| formula | symmetry | method | maximum on-site magnetic moment [Bohr magnetons] | net magnetization [T] | magnitude of the spin polarization at the Fermi level [%] | energy of the lowest non-ferromagnetic order relative to the ferromagnetic state [meV per magnetic atom] |
|---|---|---|---|---|---|---|
| Al5TaN6 | C2/m | DFT (r2SCAN) | 0.64 | 0.00 | 0.00 | -78 |